KPd(SO4)2 (C2/m) by HSE06 → maximum magnitude of the atomic-sphere moment μ(Pd) 0.65 Bohr magnetons
NaPb2MnBr8 (P2/m) by HSE06 → maximum magnitude of the atomic-sphere moment μ(Mn) 4.38 Bohr magnetons
SrPdPtO6 (P312) by HSE06 → maximum magnitude of the atomic-sphere moment μ(Pt) 0.54 Bohr magnetons, maximum magnitude of the atomic-sphere moment μ(O) 0.18 Bohr magnetons
iron orthosilicate (R-3) by HSE06 → maximum magnitude of the atomic-sphere moment μ(Fe) 3.50 Bohr magnetons; vs measured: Fe2SiO4 (olivine, Pnma): ordered moment = 3.9 μB (for Fe, Fe II site, neutron diffraction)
LaCe3O4 (Pm-3m) by HSE06 → maximum magnitude of the atomic-sphere moment μ(Ce) 0.99 Bohr magnetons
SrCoSeO6 (C2) by HSE06 → maximum magnitude of the atomic-sphere moment μ(Co) 0.90 Bohr magnetons
Ta3Se4 (C2/m) by HSE06 → maximum magnitude of the atomic-sphere moment μ(Ta) 0.74 Bohr magnetons